Computed values

| Formula | Space group | Functional | Result |
|---|---|---|---|
| Si7Ge3Sn4 | R3m | PET-OMAD-S (machine-learned potential) | volume of the conventional unit cell (hexagonal axes) 1017 Å³; number of atoms in the cell 42; volume per atom 24.22 Å³ |
| Ba2MgS2Cl2 | I4/mmm | BLYP | cell volume (14 atoms) 417.0 Å³ |